First-principles data

According to PBE+U, EuCo2NiSn2 (P-62m) has a cell volume V of 327.8 Å³ and a number of atoms in the cell of 18.